Calculated properties

FrP2IO8 in C2/m | HSE06 | calculated energy band gap: 3.6 eV
U4Rb3O12 in R-3m | HSE06 | calculated energy band gap: 3.0 eV
ordered Ti3Te0.5S0.5 in Amm2, superlattice, 1/1 stacking | HSE06 | calculated energy band gap: 0.0 eV
Sc2InB2N5 in P-1 | HSE06 | calculated energy band gap: 2.4 eV
Zn2CdS3 in Cc | r2SCAN | calculated energy band gap: 2.2 eV
TcCs2Br6 in Fm-3m, (110) surface, d_slab = 3.7 Å | HSE06 | calculated energy band gap: 0.0 eV
K2Ga3 in I4/mmm | HSE06 | calculated energy band gap: 0.7 eV
Ga5PAs3Sb in Imm2, (010) surface, 6.1 Å film | HSE06 | calculated energy band gap: 0.5 eV
YAl2Ga2 in I4/mmm | PBEsol | calculated energy band gap: 0.0 eV
Al2GaInN4 in I-4, (001) in-plane biaxial strain of +3% | DD-r2SCANH | calculated energy band gap: 3.5 eV
C4H10Co2Cs2O12P4 in P21/c | HSE06 | calculated energy band gap: 5.3 eV
Cs3PO2S2 in Imm2 | DSH | calculated energy band gap: 5.6 eV